Task: estimate the r2SCAN+rVV10 with dielectric-dependent hybrid r2SCAN band edges result for the tetragonal AgInS2 (101)/tetragonal AgAlSe2 (101) heterojunction (remark: not checked against measurements).
Answer: valence offset (film less substrate) 0.01 eV and conduction offset (film less substrate) -1.01 eV

Q: What does HSE give for the zinc-blende BeTe (110)/tetragonal InGaP2 (112) [zincblende (110)] heterojunction (remark: not checked against measurements)?
A: The valence offset (film less substrate) is 0.24 eV and the conduction offset (film less substrate) is 0.83 eV.

Q: What does r2SCAN+rVV10 with HSE06 band edges give for the rhombohedral RbDyO2 (0001)/rhombohedral InSe (0001) heterojunction (remark: 4f levels left out)?
A: The valence offset (film less substrate) is 0.78 eV and the conduction offset (film less substrate) is 4.69 eV.

Experimentally, the interface of ZnS with ZnO has a valence band offset of 1.7 eV (ZnS's edge is the higher, film, 298 K, UPS) and a conduction band offset of 2.15 eV (ZnS's edge is the higher, film, derived from measured valence band offset and bandgap difference, UPS plus bandgaps).
Q: What does HSE give for P63mc ZnO(11-20) on F-43m ZnS(100) (remark: this method missed its lab check)?
A: The valence offset (film less substrate) is -0.41 eV and the conduction offset (film less substrate) is -1.29 eV.

Task: estimate the r2SCAN+rVV10 with HSE06 band edges result for the cubic ScAuSn (110)/tetragonal HfO2 (100) heterojunction.
Answer: valence offset (film less substrate) 4.23 eV and conduction offset (film less substrate) -1.92 eV

Q: What does r2SCAN+rVV10 with HSE06 band edges give for the trigonal GeO2 (10-11)/chalcopyrite CuAlTe2 (110) heterojunction?
A: The valence offset (film less substrate) is -3.59 eV and the conduction offset (film less substrate) is -0.270 eV.

Task: estimate the r2SCAN+rVV10 with HSE06 band edges result for the cubic PbTe (100)/orthorhombic Si2CN4 (100) heterojunction.
Answer: valence offset (film less substrate) 2.52 eV and conduction offset (film less substrate) -2.87 eV

Q: What does r2SCAN+rVV10 with HSE06 band edges give for the cubic ZrO2 (111)/tetragonal HfO2 (101) heterojunction?
A: The valence offset (film less substrate) is 0.291 eV and the conduction offset (film less substrate) is -1.02 eV.

Task: estimate the r2SCAN+rVV10 with HSE06 band edges result for the cubic RbMnF3 (111)/4H SiC (10-10) heterojunction.
Answer: valence offset (film less substrate) -0.749 eV and conduction offset (film less substrate) 1.60 eV

Q: What does r2SCAN+rVV10 give for I-42d ZnSnP2(101) on I-42d CdSiAs2(101), fit 2 (remark: not checked against measurements)?
A: The valence offset (film less substrate) is -0.11 eV and the conduction offset (film less substrate) is 0.06 eV.

Q: What does r2SCAN+rVV10 with HSE06 band edges give for Cmcm CaSO4(001) on Fm-3m CaF2(111)?
A: The valence offset (film less substrate) is 1.15 eV and the conduction offset (film less substrate) is -0.12 eV.

Task: estimate the r2SCAN+rVV10 with HSE06 band edges result for the cubic LiCl (100)/orthorhombic TcP3 (100) heterojunction.
Answer: valence offset (film less substrate) -2.96 eV and conduction offset (film less substrate) 3.99 eV